{"compound": "Cd4O8SiSn", "space_group": "P2/m, No. 10", "method": "DFT-PBEsol", "remark": "doubtful", "average electronic part of the relative permittivity": 5.284, "mean long-wavelength refractive index": 2.299}
{"compound": "Li5O5Ta", "space_group": "C2/m, No. 12", "system": "point defect Mg_Li, site 4i at 0.29 0 0.15", "method": "r²SCAN with HSE06 band edges", "remark": "further charges may be stable", "number of unpaired electrons in the +1 charge state": 0.00, "number of unpaired electrons in the 0 charge state": 1}
{"compound": "NpCuPO", "space_group": "P4/nmm", "method": "DFT (r2SCAN)", "average Bader volume per Np atom [Å³]": 17.2, "average Bader volume per Cu atom [Å³]": 11.8, "average Bader volume per P atom [Å³]": 19.6, "average Bader volume per O atom [Å³]": 10.7}
{"compound": "Ag2PdF5", "space_group": "C2/c", "method": "DFT (r2SCAN)", "formation energy from the elements [eV per atom]": -1.37}
{"compound": "CoFePt3", "space_group": "P21/m, No. 11", "method": "DFT (r2SCAN)", "Fe-site μ_spin magnitude (incl. SOC) [μB]": 3.38, "Co-site μ_spin magnitude (incl. SOC) [μB]": 2.16, "Pt-site μ_spin magnitude (incl. SOC) [μB]": 0.38, "total spin magnetization with SOC [μB per formula unit]": 6.35}
{"compound": "BiIn2Pd8", "space_group": "P4/mmm, No. 123", "method": "DFT (r2SCAN)", "interband imaginary permittivity ε″ at 0.5 eV": 32, "interband imaginary permittivity ε″ at 0.75 eV": 38, "interband imaginary permittivity ε″ at 1 eV": 56, "interband imaginary permittivity ε″ at 1.25 eV": 49, "interband imaginary permittivity ε″ at 1.5 eV": 38, "interband imaginary permittivity ε″ at 2 eV": 22}
{"compound": "Hg5Se", "space_group": "C2/m, No. 12", "method": "r²SCAN+rVV10", "theoretical density [g/cm3]": 11.90, "atomisation energy per atom [eV per atom]": 1.09, "N(E_F) [per eV per atom]": 0.28}
{"compound": "melt-quenched amorphous Al0.5Sr0.32Ti0.18O1.43", "method": "r²SCAN+rVV10", "remark": "a learned potential made the glass", "mass per unit volume [g/cm3]": 3.62}